{"formula": "CaGeBr4", "sg": "C2/m, No. 12", "xc": "LDA", "volume of the conventional unit cell [Å³]": 342.6, "number of atoms in the cell": 12, "volume per atom [Å³]": 28.55}
{"formula": "LuTl3", "sg": "Pm-3m", "xc": "PW91", "volume of the conventional unit cell [Å³]": 108.1, "number of atoms in the cell": 4}
{"formula": "BC2N", "sg": "Amm2, No. 38", "xc": "r²SCAN+rVV10", "volume of the conventional unit cell (Z = 2) [Å³]": 70.48, "volume per atom [Å³]": 8.810}
{"formula": "Ti8CN", "sg": "Fm-3m", "xc": "GGA-PBEsol", "volume of the conventional unit cell [Å³]": 572.6, "number of atoms in the cell": 40}
{"formula": "HgZnS2", "sg": "P2", "xc": "MACE-MPA-0 (machine-learned potential)", "volume of the conventional unit cell (12 atoms) [Å³]": 252.9}
{"formula": "MnCsI2Br", "sg": "I4cm, No. 108", "xc": "r²SCAN+U+rVV10", "volume of the conventional unit cell [Å³]": 753.2, "number of atoms in the cell": 20}
{"formula": "Cu8B24S13", "sg": "P1, No. 1", "xc": "r²SCANh", "volume of the conventional unit cell (45 atoms) [Å³]": 557.1}
{"formula": "aurous iodide", "sg": "P4_2/ncm, No. 138", "xc": "vdW-DF2", "remark": "it relaxed far from the starting structure", "volume of the conventional unit cell [Å³]": 321.3, "number of formula units Z": 4, "volume per atom [Å³]": 40.16}
{"formula": "magnesium carbodiimide", "sg": "R-3m, No. 166", "xc": "r²SCAN", "volume of the conventional unit cell (hexagonal axes, 12 atoms) [Å³]": 130.3, "volume per atom [Å³]": 10.86}
{"formula": "Ag2Pd", "sg": "P-3m1, No. 164", "xc": "revTPSS", "volume of the conventional unit cell (Z = 1) [Å³]": 47.43}
{"formula": "SrBe3O4", "sg": "P-62c", "xc": "GGA-PBE", "volume of the conventional unit cell (16 atoms) [Å³]": 166.8}
{"formula": "RhNaF6", "sg": "R-3, No. 148", "xc": "r²SCAN", "remark": "doubtful: the cell may not be fully relaxed", "volume of the conventional unit cell (hexagonal axes, Z = 3) [Å³]": 328.6}
{"formula": "rock-salt AgCl", "sg": "Fm-3m", "xc": "vdW-DF", "volume of the conventional unit cell [Å³]": 192.8, "number of atoms in the cell": 8}
{"formula": "Zr3O9S", "sg": "P-3, No. 147", "xc": "r²SCAN", "volume of the conventional unit cell (Z = 2) [Å³]": 362.7, "volume per atom [Å³]": 13.95}
{"formula": "stibnite diantimony trisulfide", "sg": "Pnma, No. 62", "xc": "r²SCAN+D4", "volume of the conventional unit cell [Å³]": 498.6, "number of formula units Z": 4, "volume per atom [Å³]": 24.93}
{"formula": "PbTlOI", "sg": "C2/m, No. 12", "xc": "r²SCAN+rVV10", "volume of the conventional unit cell (32 atoms) [Å³]": 929.9, "volume per atom [Å³]": 29.06}
{"formula": "Ag7Au3", "sg": "C2/m, No. 12", "xc": "r²SCAN+D3(BJ)-ATM", "volume of the conventional unit cell (20 atoms) [Å³]": 342.5, "volume per atom [Å³]": 17.12}
{"formula": "wolframite-type indium orthotantalate", "xc": "r²SCANh", "volume of the conventional unit cell (12 atoms) [Å³]": 144.0}
{"formula": "RbMgScN2", "sg": "P-4m2", "xc": "LDA", "volume of the conventional unit cell [Å³]": 94.63, "number of atoms in the cell": 5}
{"formula": "SmLiS2", "sg": "R-3m, No. 166", "xc": "r²SCAN", "volume of the conventional unit cell (hexagonal axes, Z = 3) [Å³]": 257.6}
{"formula": "Ta2NbCN2", "sg": "Ima2", "xc": "PET-OMat-S (machine-learned potential)", "volume of the conventional unit cell [Å³]": 282.7, "number of atoms in the cell": 24, "volume per atom [Å³]": 11.78}
{"formula": "Mg2MnCdSeTe3", "sg": "Pm", "xc": "r²SCAN", "remark": "not the ground state", "volume of the conventional unit cell [Å³]": 254.5, "number of atoms in the cell": 8}
{"formula": "ordered Cd0.25Zn0.75O", "sg": "P3m1, No. 156", "xc": "GGA-PBEsol", "volume of the conventional unit cell (8 atoms) [Å³]": 102.8}
{"formula": "Ti2VMnAs2", "sg": "P-4m2", "xc": "r²SCAN", "volume of the conventional unit cell (6 atoms) [Å³]": 89.04}